DFT results

Q: What does r2SCAN meta-GGA give for intermetallic Ti3NbRh4 (Pmma)?
A: The Ti 3d orbital occupancy per atom is 2.7, the Ti 3d-band center vs. E_F (occupied states) is -2.37 eV, the Nb 4d orbital occupancy per atom is 4.2, the Nb 4d-band center vs. E_F (occupied states) is -2.83 eV, the Rh 4d orbital occupancy per atom is 8.3 and the Rh 4d-band center vs. E_F (occupied states) is -3.30 eV.

Task: estimate the r²SCAN+U result for AgV2(PO4)3 (R-3c).
Answer: mean net atomic charge of Ag from Bader analysis 0.80 e, mean net atomic charge of V from Bader analysis 2.35 e, mean net atomic charge of P from Bader analysis 3.91 e and mean net atomic charge of O from Bader analysis -1.44 e

Q: What does r2SCAN meta-GGA give for intermetallic ZrPd3Au4 (Immm)?
A: The interband imaginary permittivity ε″ at 0.5 eV is 49, the interband imaginary permittivity ε″ at 0.75 eV is 33, the interband imaginary permittivity ε″ at 1 eV is 22, the interband imaginary permittivity ε″ at 1.25 eV is 22, the interband imaginary permittivity ε″ at 1.5 eV is 22 and the interband imaginary permittivity ε″ at 2 eV is 33.

Task: estimate the r²SCAN+rVV10 shifted to the HSE06 gap result for C14H11FN2OS (P-1).
Answer: n (λ = 589 nm, E at 44° to a) 1.61, 589 nm refractive index for polarization 31° off the c-axis 1.95 and n (λ = 589 nm, E at 46° to a) 2.05

Task: estimate the r²SCAN+SOC result for the rubidium potassium vanadium iodide Rb2KVI6 (R-3).
Answer: spin magnetization 0.06 T

Q: What does r²SCAN+rVV10 give for RbK2IBr4 (C2/c)?
A: The E above hull is 100 meV per atom, the cohesive energy (E_coh) is 2.69 eV per atom, the crystallographic density D_x is 3.20 g cm⁻³ and the formation energy with SOC is -1.434 eV per atom.

Task: estimate the r2SCAN meta-GGA result for intermetallic Ti2Pt3Cu4 (C2/m).
Answer: principal component of the electric field gradient at the titanium site 3.38 ×10²¹ V/m², η of the EFG at Ti 0.08, magnitude of the Ti quadrupole coupling constant 20.2 MHz and highest Ti NQR frequency 4.33 MHz

Task: estimate the r2SCAN meta-GGA result for Cr2Mn21C6 (P1).
Answer: orbital-resolved DOS at E_F for Cr 3d (eV⁻¹ per Cr atom) 0.26, orbital-resolved DOS at E_F for Mn 3d (eV⁻¹ per Mn atom) 0.52 and orbital-resolved DOS at E_F for C 2p (eV⁻¹ per C atom) 0.087

Task: estimate the PBE0 result for Al substituting for Hf complexed with Ga substituting for Hf in hafnium zirconium oxide HfZrO4 (Pc) (ordered mixed crystal).
Answer: binding energy E_b ((Al_Hf-Ga_Hf)^{2-} formed from Al_Hf^{-} + Ga_Hf^{-}, isolated defects minus complex) 0.14 eV

Task: estimate the v2-sregTM result for VW3S3Se5 (P3m1).
Answer: DOS within ~0.4 eV of E_F 0.193 states/eV per atom, DOS spin polarization near E_F -29.53 % and max. atomic spin moment m_s 0.814 Bohr magnetons

Q: What does HSE06 hybrid DFT give for the (011) facet of barium lanthanum silver telluride BaLaAgTe3 (Cmcm) (terminated by Ag over Te, from the bulk band edges)?
A: The surface electron affinity is 4.0 eV.

Q: What does r2SCAN meta-GGA give for the lanthanum iridium oxide La5Ir2O12 (C2/m)?
A: The 1/α at 30.4 nm (TDDFT) is 18.8 nm, the 1/α at 58.4 nm (TDDFT) is 8.7 nm, the reflectance at a wavelength of 30.4 nm from time-dependent density functional theory is 1.88 % and the reflectance at a wavelength of 58.4 nm from time-dependent density functional theory is 6.4 %.